DFT results

Within DFT-r2SCAN, hexagonal AlCdLa3S7 (#173) is found to have an elastic constant (C11) of 103 GPa, an elastic constant (C12) of 36.3 GPa, an elastic constant (C13) of 46.7 GPa, an elastic constant (C33) of 63.3 GPa and an elastic constant (C44) of 36.0 GPa. orthorhombic OPb (#63) was studied in r²SCAN+rVV10 (remark: elastically unstable), where its elastic constant (C11) equals 123 GPa, its elastic constant (C12) equals 11.3 GPa, its elastic constant (C13) equals 37.3 GPa, its elastic constant (C22) equals 29.3 GPa, its elastic constant (C23) equals 20.8 GPa and its elastic constant (C33) equals 128 GPa. tetragonal Pd2PtTi (#123) was studied in DFT-r2SCAN, where its elastic constant (C11) equals 320 GPa, its elastic constant (C12) equals 180 GPa, its elastic constant (C13) equals 162 GPa, its elastic constant (C33) equals 322 GPa, its elastic constant (C44) equals 127 GPa and its elastic constant (C66) equals 137 GPa. Within DFT-r2SCAN, orthorhombic Sc5Y3 (#25) is found to have an elastic constant (C44) of 30.2 GPa, an elastic constant (C55) of 29.4 GPa and an elastic constant (C66) of 30.2 GPa. Within DFT-r2SCAN, orthorhombic FeMn5Nb6 (#71) is found to have an elastic constant (C44) of 73.4 GPa, an elastic constant (C55) of 135 GPa and an elastic constant (C66) of 72.5 GPa. monoclinic F4GeMg (#5) was studied in r²SCAN+rVV10, where its elastic constant (C46) equals -8.1 GPa. orthorhombic Ba2CuSi3 (#70) was studied in DFT-r2SCAN, where its elastic constant (C11) equals 132 GPa, its elastic constant (C12) equals 26.6 GPa, its elastic constant (C13) equals 26.7 GPa, its elastic constant (C22) equals 131 GPa, its elastic constant (C23) equals 27.3 GPa and its elastic constant (C33) equals 105 GPa. Within r²SCAN+rVV10, triclinic C19H16N2O4 (#1) is found to have an elastic constant (C24) of 2.4 GPa, an elastic constant (C25) of -3.0 GPa, an elastic constant (C26) of 0.6 GPa, an elastic constant (C34) of -8.2 GPa, an elastic constant (C35) of 27.0 GPa and an elastic constant (C36) of -1.9 GPa. orthorhombic AuPdRhTi (#47) was studied in DFT-r2SCAN, where its elastic constant (C11) equals 306 GPa, its elastic constant (C12) equals 183 GPa, its elastic constant (C13) equals 160 GPa, its elastic constant (C22) equals 305 GPa, its elastic constant (C23) equals 145 GPa and its elastic constant (C33) equals 301 GPa. SrAgAu2Ga2 (P-3m1) was studied in DFT-r2SCAN, where its elastic constant (C11) equals 140 GPa, its elastic constant (C12) equals 68.0 GPa, its elastic constant (C13) equals 46.8 GPa, its elastic constant (C33) equals 83.8 GPa, its elastic constant (C44) equals 26.2 GPa and its elastic constant (C14) equals 8.0 GPa. Within r²SCAN+rVV10, orthorhombic Sb4Sr3 (#43) is found to have an elastic constant (C44) of 17.9 GPa, an elastic constant (C55) of 14.6 GPa and an elastic constant (C66) of 23.5 GPa. Within DFT-r2SCAN, monoclinic IrZn13 (#12) is found to have an elastic constant (C46) of -3.1 GPa. Within DFT-r2SCAN, monoclinic Ca2IrZn2 (#12) is found to have an elastic constant (C11) of 72.5 GPa, an elastic constant (C12) of 35.5 GPa, an elastic constant (C13) of 26.5 GPa, an elastic constant (C22) of 76.7 GPa, an elastic constant (C23) of 47.7 GPa and an elastic constant (C33) of 87.6 GPa. Within r²SCAN+rVV10, ZrTiS6 (Pm) is found to have an elastic constant (C44) of 20.4 GPa, an elastic constant (C55) of 10.1 GPa, an elastic constant (C66) of 33.2 GPa, an elastic constant (C15) of -0.3 GPa, an elastic constant (C25) of 0.7 GPa and an elastic constant (C35) of 1.7 GPa. Within r²SCAN+U, monoclinic FeMnO12V4 (#5) is found to have an elastic constant (C11) of 103 GPa, an elastic constant (C12) of 44.6 GPa, an elastic constant (C13) of 39.9 GPa, an elastic constant (C22) of 81.8 GPa, an elastic constant (C23) of 34.3 GPa and an elastic constant (C33) of 110 GPa. triclinic AgBaF6Pd (#1) was studied in DFT-r2SCAN, where its elastic constant (C11) equals 80.4 GPa, its elastic constant (C12) equals 43.9 GPa, its elastic constant (C13) equals 48.0 GPa, its elastic constant (C22) equals 87.6 GPa, its elastic constant (C23) equals 48.7 GPa and its elastic constant (C33) equals 91.7 GPa.